Calculated properties

Formula  Space group  Case  Method  Result
ZnMgS$_2$  Pmc2$_1$  (0 1 0)-oriented surface, outermost layer ZnS, subsurface MgS  r²SCAN  filled surface-state level above E$_v$ 0.19 eV; mean of the two principal surface stresses (tension positive) 0.0 N/m
ZnMg$_2$S$_3$  Cc  F$_\text{S}$, 4a position with (x, y, z) = (0.38, 0.24, 0.62)  r²SCAN with HSE06 band edges  (+1/0) defect level above the top of the valence band 3.27 eV; (+1/0) defect level below the bottom of the conduction band 0.83 eV; (0/-1) defect level above the top of the valence band 3.28 eV; (0/-1) defect level below the bottom of the conduction band 0.82 eV
Ta$_8$B$_{11}$  Imm2  -  r²SCAN  density of states at the Fermi energy 0.23 per eV per atom
Cd$_2$RuC$_6$N$_6$  P$\bar{3}$1m  -  HSE06  calculated E$_g$ (direct) 4.04 eV; calculated E$_g$^SOC 3.98 eV
Ga$_{10}$Fe$_2$TaHf  I4/mmm  -  PET-OMat-S (machine-learned potential)  S-wave velocity of the polycrystalline material 2.520 km/s; elastic-constant Debye temperature T$_D$ 332.4 K
RuMo$_3$N$_4$  P$\bar{3}$m1  -  r²SCAN-L  average DOS within approximately ±0.2 eV of the Fermi level 0.674 states/eV per atom
stoiberite (V$_2$Cu$_5$O$_{10}$)  -  -  r²SCAN+U  magnetic moment 0.00 μ_B/atom
Al$_2$Fe$_3$Si$_3$  P$\bar{1}$  at a temperature of 600 K  r²SCAN  median phonon MFP for thermal transport 20 nm; median velocity of the phonons responsible for heat conduction 4.6 km/s; median lifetime of heat-carrying phonons 4.1 ps